Simulation summary

a-Sc–O (40 at.% Sc and 60 at.% O), Ti_Sc center / DFT-HSE06 (remark: this method missed its lab check; a learned potential made the glass) / SD of vertical charge transition level from E_VBM across defect sites (q: +1 → 0): 0.16 eV / SD of vertical charge transition level from E_VBM across defect sites (q: 0 → +1): 0.19 eV / SD of vertical charge transition level from E_VBM across defect sites (q: -1 → 0): 0.20 eV
Cr2NaO8Pm [I-4m2] / DFT-r2SCAN / V_zz at the Na nucleus: 0.45 ×10²¹ V/m² / quadrupole asymmetry parameter for sodium: 0.00 / absolute value of the nuclear quadrupole coupling constant of sodium: 1.14 MHz / frequency of the uppermost Na NQR line: 0.569 MHz
Br5CdK2Na [Cmc21] / r2SCAN+rVV10 shifted to the HSE06 gap / absorption threshold for vertical transitions at α = 1 μm⁻¹: 4.06 eV / computed blueshift of the absorption onset from the bandgap: 0.13 eV / absorption threshold for vertical transitions at α = 10 μm⁻¹: 4.85 eV / linear absorption coefficient (direct transitions, 589 nm): 0.00 per μm / maximum theoretical PV efficiency for a 0.5-micrometer-thick absorber (direct absorption only): 0.0 %
Ag2AlBaF8 [P-1] / DFT-r2SCAN / per-atom electron population of the occupied Ag(4d) states: 9.6 / occupied Ag 4d band center relative to the valence band maximum: -1.73 eV / per-atom electron population of the occupied Ba(5p) states: 5.9 / occupied Ba 5p band center relative to the valence band maximum: -10.61 eV / per-atom electron population of the occupied Al(3p) states: 0.5 / occupied Al 3p band center relative to the valence band maximum: -5.05 eV